DFT results

r²SCAN+U run on Ca3Fe3SbSi2O14 in P321 finished: net moment = 0.2 μB per atom